Calculations on a neutral Cu vacancy in Cu2SiTe3 in Cc (Cu-rich) with r2SCAN meta-GGA yield a defect formation enthalpy ΔH_f of -0.06 eV. With r2SCAN+rVV10, we obtain for a neutral Se vacancy in La6P2Se3S in C2/m (site 4i at 0.33 0 0.67, Se-rich) a defect formation enthalpy ΔH_f of 5.13 eV. With r2SCAN+rVV10, we obtain for a neutral Se-site vacancy (V_{Se}) in kesterite-type Ag2ZnGeSe4 (Se-rich conditions) a defect formation enthalpy ΔH_f of 1.92 eV. With DFT (PBEsol), we obtain for neutral antisite Zn on the Si sublattice (Zn_{Si}) in LaZn3Si in I4mm, no. 107 (25-site supercell, all Δμ = 0 relative to the elemental phases) a defect formation enthalpy ΔH_f of 0.75 eV.